Task: estimate the r2SCAN result for the Sn_Si–Ge_Si center in alpha-quartz silica (remark: the host may rearrange around Ge_Si–Sn_Si(-2); a lower state of Ge_Si–Sn_Si(-2) may be missing).
Answer: complex binding energy (> 0 is attractive) for (Ge_Si–Sn_Si) (q = -2) from Ge_Si (q = -1) + Sn_Si (q = -1) 0.80 eV